DFT results

Ag₂Ba₃O₉Pu in P3̄m1, no. 164 / r2SCAN meta-GGA / Pu-site μ_spin magnitude (incl. SOC) 1.15 μ_B
Co3SnB in Pm-3m / r2SCAN meta-GGA / Co-site μ_spin magnitude (incl. SOC) 0.98 μ_B / net spin magnetisation including spin-orbit coupling 2.73 μB per formula unit
C₃Cr₂P₃Ta₄ in C2/c, no. 15 / r2SCAN meta-GGA / Cr-site μ_spin magnitude (incl. SOC) 2.20 μ_B / net spin magnetisation including spin-orbit coupling 4.48 μB per formula unit
Fe₃Pt in I4/mmm, no. 139 / r2SCAN meta-GGA / Pt-site μ_spin magnitude (incl. SOC) 0.43 μ_B / net spin magnetisation including spin-orbit coupling 9.28 μB per formula unit
GdI₃O₉ in P2₁/c, no. 14 / r2SCAN meta-GGA / Gd-site μ_spin magnitude (incl. SOC) 6.84 μ_B / net spin magnetisation including spin-orbit coupling 6.97 μB per formula unit
Cl₉Cs₃Li₂U in P3̄m1, no. 164 / r2SCAN+U / U-site μ_spin magnitude (incl. SOC) 1.77 μ_B / net spin magnetisation including spin-orbit coupling 1.90 μB per formula unit
AsO₆TlV in C2, no. 5 / r2SCAN meta-GGA / V-site μ_spin magnitude (incl. SOC) 0.74 μ_B
Eu₂O₆TaYb in C2/m, no. 12 / r2SCAN meta-GGA / Eu-site μ_spin magnitude (incl. SOC) 6.55 μ_B / Yb-site μ_spin magnitude (incl. SOC) 0.50 μ_B / net spin magnetisation including spin-orbit coupling 13.05 μB per formula unit